| formula | symmetry | case | theory | remark | calculated energy band gap [eV] |
|---|---|---|---|---|---|
| NdFeAl4 | Pmma | - | r²SCAN | 4f levels left out | 0.00 |
| Mg₅ZrZn₆ | Cmmm | - | r²SCAN | - | 0.00 |
| Tl2InGaBr6 | R-3 | - | HSE06 | - | 2.03 |
| RbGaGeAs₄ | Pnma | - | HSE06 | - | 1.05 |
| Ba₄Ta₃VO₁₂ | Im3̄m | - | HSE06 | - | 0.00 |
| LiSc₂BiO₆ | R3 | biaxially strained by -1.5% in the (0001) plane | HISS | - | 4.80 |
| BaSiO3 | P212121 | - | WC | - | 4.79 |
| SrSnV₂O₈ | P3̄m1 | - | HSE06 | - | 4.83 |